1. C7H9NO2S (No. 1): SevenNet-0+D3(BJ) (machine-learned potential) unit cell volume (Z = 2) 367.1 Å³, volume per atom 9.177 Å³
2. MgAuIn (No. 216): DFT-PBE cell volume (Z = 4) 278.2 Å³, volume per atom 23.18 Å³
3. Nowotny–Juza LiMgAs: DFT-r2SCAN cell volume 234.2 Å³, number of atoms in the cell 12
4. Ga4Al2AsP5 (No. 8): DFT-PBEsol unit cell volume 494.8 Å³, number of formula units Z 2, volume per atom 20.62 Å³
5. ScGaO (No. 7): DFT-r2SCAN cell volume V (72 atoms) 1029 Å³, volume per atom 14.29 Å³
6. C10H10Au2Cl2N2S2 (No. 2): rVV10 unit cell volume (Z = 2) 743.7 Å³
7. Li2Nb3O3 (R-3m): DFT-r2SCAN volume of the unit cell (hexagonal axes, 48 atoms) 584.2 Å³
8. Hf2ZnAl (No. 47): DFT-PBEsol conventional cell volume (Z = 1) 71.17 Å³
9. Au3In (No. 139): DFT-PBEsol conventional cell volume 143.1 Å³, number of formula units Z 2
10. Hf2GaO (R3m): r2SCAN+D3(BJ)-ATM unit cell volume (hexagonal axes) 182.3 Å³, number of formula units Z 3
11. calcium ferrite (No. 63): r2SCAN+U cell volume V 299.9 Å³, number of formula units Z 4
12. Mo2SnGe (No. 160): DFT-PBEsol unit cell volume (hexagonal axes) 201.5 Å³, number of formula units Z 3
13. Ag4Sn (I4/m): DFT-r2SCAN unit cell volume 184.7 Å³, number of atoms in the cell 10
14. chalcopyrite LiGaTe2 (I-42d): r2SCAN+rVV10 unit cell volume (16 atoms) 473.6 Å³, volume per atom 29.60 Å³
15. spinel cadmium chromium sulfide: optB88-vdW volume of the conventional unit cell (Z = 8) 1093 Å³
16. Cu2ZnSnS4 (I-42m): LDA+U unit cell volume (Z = 2) 298.4 Å³
17. Y2Au3Si (No. 166): DFT-PBEsol unit-cell volume (hexagonal axes) 349.0 Å³, number of atoms in the cell 18
18. KMgScN2 (No. 115): PBE+rVV10L cell volume V 96.32 Å³, number of formula units Z 1, volume per atom 19.26 Å³
19. ZnCdO2 (No. 123): MACE-MPA-0 (machine-learned potential) volume of the conventional unit cell (4 atoms) 48.23 Å³
20. Nb4Se3 (No. 166): GFN1-xTB (tight binding) volume of the unit cell (hexagonal axes, 21 atoms) 389.0 Å³
21. Pt10As3Te17 (P-1): DFT-r2SCAN unit cell volume (Z = 2) 1491 Å³
22. Cs2Sn2Se2S (No. 12): r2SCAN+rVV10 unit cell volume 479.9 Å³, number of atoms in the cell 14
23. Mg2Zn3O5 (No. 139): PET-OMAD-S+D3(BJ) (machine-learned potential) unit cell volume 187.5 Å³, number of atoms in the cell 20, volume per atom 9.376 Å³
24. Ti3O2 (No. 65): DFT-PBE cell volume (Z = 2) 116.3 Å³
25. Ti5Rh3 (P4/mmm): DFT-r2SCAN cell volume (Z = 1) 121.3 Å³
26. Hf2PdAu6 (No. 12): DFT-r2SCAN conventional cell volume (Z = 2) 320.4 Å³
27. CdInSbSe (No. 160): SevenNet-l3i5 (machine-learned potential) conventional cell volume (hexagonal axes) 403.6 Å³, number of atoms in the cell 12
28. KLaSn2O6 (No. 123): DFT-r2SCAN volume of the unit cell 134.3 Å³, number of formula units Z 1
29. WPb2 (No. 180): AM05 (remark: doubtful) conventional cell volume 192.9 Å³, number of formula units Z 3
30. LiC6I (No. 156): r2SCAN+rVV10 cell volume (8 atoms) 116.0 Å³
31. dolomite calcium magnesium carbonate (No. 148): r2SCAN, at 300 K with vibrations cell volume (hexagonal axes, Z = 3) 324.0 Å³
32. TaS5 (No. 11): r2SCAN+rVV10 unit cell volume (12 atoms) 256.8 Å³, volume per atom 21.40 Å³